ErRh3C in Pm-3m
functional: LDA+U
remark: other calculations of this phase find no net moment
net magnetic moment: 3.01 μB per formula unit

Ti$_2$MoFe in P2/m, #10
functional: PBE
net magnetic moment: 0.36 μB per formula unit

GdRuPH in P4/nmm
functional: r2SCAN
net magnetic moment: 7.18 μB per formula unit

K2TcO4 in I4/mmm
functional: HSE06
net magnetic moment: 0.00 μB per formula unit

Ge$_2$Se$_3$ in R-3m, #166
functional: vdW-DF-cx
net magnetic moment: 0.00 μB per formula unit

ZrPdAgIn in F-43m
functional: r2SCAN
net magnetic moment: 0.00 μB per formula unit

MoTe in R-3m
functional: r2SCAN+rVV10
net magnetic moment: 0.00 μB per formula unit

Ni5Ag3 in Fmmm
functional: PBEsol
remark: another spin order may be lower
net magnetic moment: 2.05 μB per formula unit

Rh$_6$AgIn$_5$ in Cmmm, #65
functional: r2SCAN
net magnetic moment: 0.00 μB per formula unit

Be$_3$Hf$_2$O$_7$ in P-42$_1$m, #113
functional: r2SCAN
net magnetic moment: 0.00 μB per formula unit

Mg$_4$HgS$_5$ in R3m, #160
functional: r2SCANh
net magnetic moment: 0.00 μB per formula unit

V$_5$FeRu$_2$ in I4/mmm, #139
functional: r2SCAN
net magnetic moment: 1.13 μB per formula unit